Simulation summary

Mn$_{2}$FeNi$_{9}$ [Cmmm, No. 65] | vdW-DF-cx (remark: another spin order may be lower) | magnetic moment 14.26 μB per formula unit
Ta$_{2}$CCl [R-3m, No. 166] | r2SCAN meta-GGA | total spin moment per formula unit 0.00 μB
terbium phosphide (TbP) [Fm-3m, No. 225] | r2SCAN meta-GGA (remark: 4f moments left out) | magnetic moment 0.00 μB per formula unit
MnPd$_{9}$Bi$_{2}$ [P4/mmm, No. 123] | r2SCAN meta-GGA | net moment per formula unit 0.00 μB
SrV10O15 [Cmce] | r2SCAN+U (remark: the magnetic order is undecided) | net magnetic moment 0.00 μB/formula unit
K4Tl8La4SeS11 [Pm] | r2SCAN+rVV10 | net magnetic moment 0.00 μB per formula unit
tetragonal barium cyanamide | r2SCAN meta-GGA | magnetic moment 0.00 μB/formula unit
CsCuWTe$_{4}$ [I-4, No. 82] | r2SCAN meta-GGA | total magnetic moment 0.00 μB/formula unit